## Sn$_{6}$In$_{3}$CuAu$_{2}$ (Cm, monoclinic)
MACE-MPA-0 (machine-learned potential) results
remark: without LO-TO splitting
highest Γ-point phonon frequency: 151 cm⁻¹